Simulation summary

Within r2SCAN meta-GGA, orthorhombic ordered Hg0.25Cd0.75O (space group Pmn21) is found to have an energy above hull of 113 meV/atom, a cohesive energy of 2.82 eV/atom, a states at Fermi level of 0.008 per eV per atom, an unenhanced Sommerfeld coefficient of 0.038 mJ/(mol K²), a density of 7.53 g/cm³ and a formation energy with spin-orbit coupling of -0.940 eV/atom.
Within r2SCAN meta-GGA, K2Ni2CrSe4 (space group C2/m) is found to have an energy above hull of 43 meV/atom, a cohesive energy of 3.56 eV/atom, a states at Fermi level of 0.27 per eV per atom, an unenhanced Sommerfeld coefficient of 5.67 mJ/(mol K²) and a density of 4.67 g/cm³.
Within r2SCAN meta-GGA, orthorhombic Ag6Sr5Ba (space group Cmmm) is found to have an energy above hull of 59 meV/atom, a cohesive energy of 2.58 eV/atom, a states at Fermi level of 0.83 per eV per atom, an unenhanced Sommerfeld coefficient of 23.4 mJ/(mol K²) and a density of 5.58 g/cm³.
Within r2SCAN+rVV10, monoclinic PdSr2Br (space group P21/m) is found to have an energy above hull of 18 meV/atom, a cohesive energy of 3.67 eV/atom, a states at Fermi level of 0.39 per eV per atom, an unenhanced Sommerfeld coefficient of 3.68 mJ/(mol K²) and a density of 4.95 g/cm³.
Ta2NiAs (space group P21/m) was studied in r2SCAN meta-GGA, where its energy above hull equals 29 meV/atom, its cohesive energy equals 6.32 eV/atom, its states at Fermi level equals 0.47 per eV per atom, its unenhanced Sommerfeld coefficient equals 4.40 mJ/(mol K²), its density equals 13.57 g/cm³ and its formation energy with spin-orbit coupling equals -0.459 eV/atom.
Within r2SCAN meta-GGA, rhombohedral ZnFe4V3 (space group R-3m) is found to have an energy above hull of 85 meV/atom, a cohesive energy of 4.30 eV/atom, a states at Fermi level of 0.79 per eV per atom, an unenhanced Sommerfeld coefficient of 14.88 mJ/(mol K²) and a density of 7.27 g/cm³.
Within r2SCAN meta-GGA, hexagonal Au2CoZr6 (space group P-62m) is found to have an energy above hull of 49 meV/atom, a cohesive energy of 5.42 eV/atom, a states at Fermi level of 1.29 per eV per atom, an unenhanced Sommerfeld coefficient of 27.36 mJ/(mol K²), a density of 9.13 g/cm³ and a formation energy with spin-orbit coupling of -0.365 eV/atom.
Sr2Ti2O5 (space group Cmmm) was studied in r2SCAN+U, where its energy above hull equals 79 meV/atom, its states at Fermi level equals 0.013 per eV per atom, its unenhanced Sommerfeld coefficient equals 0.27 mJ/(mol K²) and its density equals 4.89 g/cm³.
LaMg3Cu8 (space group R3m) was studied in r2SCAN meta-GGA, where its energy above hull equals 31 meV/atom, its cohesive energy equals 3.47 eV/atom, its states at Fermi level equals 0.60 per eV per atom, its unenhanced Sommerfeld coefficient equals 16.9 mJ/(mol K²) and its density equals 6.53 g/cm³.
cubic AlCuRhTi (space group F-43m) was studied in r2SCAN meta-GGA, where its energy above hull equals 37 meV/atom, its cohesive energy equals 5.07 eV/atom, its states at Fermi level equals 0.75 per eV per atom, its unenhanced Sommerfeld coefficient equals 7.04 mJ/(mol K²) and its density equals 7.25 g/cm³.
monoclinic PtPdB (space group P2/m) was studied in r2SCAN meta-GGA, where its energy above hull equals 0.0 meV/atom, its cohesive energy equals 5.64 eV/atom, its states at Fermi level equals 0.24 per eV per atom, its unenhanced Sommerfeld coefficient equals 1.65 mJ/(mol K²), its density equals 13.39 g/cm³ and its formation energy with spin-orbit coupling equals -0.293 eV/atom.
Within r2SCAN meta-GGA, monoclinic AuAg2RhBa8 (space group P2/m) is found to have an energy above hull of 26 meV/atom, a cohesive energy of 2.86 eV/atom, a states at Fermi level of 0.67 per eV per atom, an unenhanced Sommerfeld coefficient of 19.0 mJ/(mol K²), a density of 4.63 g/cm³ and a formation energy with spin-orbit coupling of -0.284 eV/atom.